Simulation summary

With r²SCAN, we obtain for TaNbN2 in Imm2 a unit-cell volume of 86.70 Å³, a number of atoms in the cell of 8 and a volume per atom of 10.84 Å³. Calculations on Ga4NbPd4Zr3 in #8 with PET-OMat-S (machine-learned potential) yield a unit-cell volume of 407.9 Å³ and a number of atoms in the cell of 24. Calculations on Ba2CuIr in #160 with optB86b-vdW yield a unit-cell volume (hexagonal axes) of 405.8 Å³, a number of atoms in the cell of 12 and a volume per atom of 33.82 Å³. With r²SCAN+rVV10, we obtain for GaInMgTe4 in #82 a unit-cell volume of 466.5 Å³ and a number of formula units Z of 2. Calculations on N2ScY in #123 with GGA-PBE yield a unit-cell volume (Z = 1) of 52.90 Å³. Calculations on As2Au3CsRb2 in #166 with GGA-PBEsol yield a unit-cell volume (hexagonal axes) of 713.5 Å³ and a number of atoms in the cell of 24. With HSE06+D3, we obtain for CsO6OsTe in #91 a unit-cell volume of 516.6 Å³ and a number of formula units Z of 4. Calculations on MnSe2Zn in #115 with rVV10 (remark: not the ground state) yield a unit-cell volume of 94.46 Å³, a number of formula units Z of 1 and a volume per atom of 23.62 Å³. Calculations on Cd2Zn3S3Se2 in R3m with GGA-PBEsol yield a unit-cell volume (hexagonal axes) of 676.8 Å³, a number of formula units Z of 3 and a volume per atom of 22.56 Å³. With HSE, we obtain for AlNaO4Zr in #82 a unit-cell volume (Z = 2) of 231.3 Å³. Calculations on Al6Au12Cu in #148 with r²SCAN yield a unit-cell volume (hexagonal axes, Z = 3) of 970.1 Å³. Calculations on AlGaO3 in #161 with SevenNet-l3i5+D3(BJ) (machine-learned potential) yield a unit-cell volume (hexagonal axes) of 276.2 Å³ and a number of formula units Z of 6. Calculations on MnNiO4Zn in #74 with GGA-PBE yield a unit-cell volume (28 atoms) of 289.8 Å³. With r²SCAN+U, we obtain for O4SiV2 in #51 a unit-cell volume of 425.9 Å³ and a number of atoms in the cell of 42. Calculations on I4STl6 in #128 with HSEsol yield a unit-cell volume of 804.3 Å³, a number of formula units Z of 2 and a volume per atom of 36.56 Å³. Calculations on Hf4MgN2Se in #187 with MS0 yield a unit-cell volume of 128.3 Å³ and a number of formula units Z of 1. With r²SCAN+rVV10, we obtain for PSbV in #8 a unit-cell volume (Z = 12) of 680.8 Å³ and a volume per atom of 18.91 Å³. Calculations on LiCaN in Pnma with r²SCAN yield a unit-cell volume (12 atoms) of 169.6 Å³. Calculations on ScZn5 in P6/mmm with MACE-MPA-0 (machine-learned potential) yield a unit-cell volume (Z = 1) of 95.77 Å³. With r²SCAN, we obtain for Sc4Sn3S12 in P2/m a unit-cell volume of 435.1 Å³ and a number of atoms in the cell of 19. With PET-OMAD-S (machine-learned potential), we obtain for SnGeSc4Te8 in C222 a unit-cell volume of 809.7 Å³ and a number of formula units Z of 2. Calculations on Mo2Nb2O11 in #44 with r²SCAN yield a unit-cell volume of 402.3 Å³ and a number of atoms in the cell of 30. With r²SCAN, we obtain for BaO4SiSr in #164 a unit-cell volume of 218.3 Å³, a number of atoms in the cell of 14 and a volume per atom of 15.59 Å³. With MACE-MPA-0 (machine-learned potential), we obtain for Cr3NPt in #115 (remark: doubtful) a unit-cell volume (5 atoms) of 56.07 Å³.